r2SCAN meta-GGA predicts that La<sub>6</sub>BiO<sub>12</sub>(21-34) surface (R-3) (2 O termination above LaO) has an outward relaxation of surface O atoms relative to the slab center of -0.11 Å.
vdW-DF-C09 predicts that CdZn2STe2 (I-4m2) (+3% uniaxial strain along [001]) has a cell volume per atom of 27 Å³/atom.
r2SCAN meta-GGA gives YSc5Se6 (C2/m) a visible light transmittance of a 10 nm film of 78 %, a width of the energy range where the principal components of Re ε differ in sign of 0.00 eV and a mean imaginary part of the interband dielectric function from 800 to 2500 nm of 4.7.
r²SCAN+rVV10 gives BaRhBi<sub>2</sub> (Cmcm) a reflectance dip wavelength of 410 nm and a R at the reflectance dip of 35 %.
r²SCAN+rVV10 gives Ba6SeS5 (C2/m) an rms vibrational amplitude of barium along a single axis at T = 0 K of 0.040 Å, an rms vibrational amplitude of selenium along a single axis at T = 0 K of 0.046 Å and an rms vibrational amplitude of sulfur along a single axis at T = 0 K of 0.057 Å.
PET-MAD-S 1.6 (machine-learned potential) gives Co2RhNi3Mg6 (Immm) (+1% biaxial strain in the (001) plane) an elastic strain energy of 1.794 meV per atom and a mean in-plane normal stress in the tension-positive convention of 2.051 GPa.
r2SCAN meta-GGA predicts that the (110) surface of Pr4MgNi (F-43m) (no spin) has an E<sub>surf</sub> of 1.0 J/m2.
r2SCAN meta-GGA gives Hf2CoRh (P4/mmm) an absorption cross section per unit volume of a small sphere in water from 400 to 700 nm of 14 μm²/μm³ and an absorption cross section per unit volume of a small sphere in water from 700 to 1350 nm of 7.9 μm²/μm³.
DFT-LDA predicts that ordered Na<sub>0.5</sub>Li<sub>0.5</sub>InO<sub>2</sub> (I-4) (remark: doubtful) has a hole effective mass (harmonic mean over directions) of 0.991 mₑ.
r2SCAN meta-GGA gives Pd<sub>5</sub>Cu<sub>2</sub>Ag<sub>5</sub> (C2/m) an interband imaginary permittivity ε″ at 3 eV of 9.6 and an interband imaginary permittivity ε″ at 5 eV of 4.7.
r²SCAN+U predicts that MgNiO<sub>2</sub> (P4/mmm) has a B/G of 1.53, a speed of sound (longitudinal) of 8.26 km s⁻¹, a speed of sound (transverse waves) of 4.88 km s⁻¹, a mean sound velocity v<sub>m</sub> of 5.41 km s⁻¹, a characteristic Debye temperature Θ of 769 K and a minimum lattice contribution to the thermal conductivity of 2.3 W/m-K.
GGA-PBEsol gives Mg<sub>2</sub>Ti<sub>4</sub>CN (P-3m1) a C33 of 200.1 GPa, a C44 of 35.72 GPa, a ν<sub>H</sub> of 0.259, a longitudinal acoustic velocity (polycrystalline average) of 7.120 km s⁻¹, a polycrystalline shear wave velocity of 4.063 km s⁻¹ and a θ<sub>D</sub> from elastic constants of 548.0 K.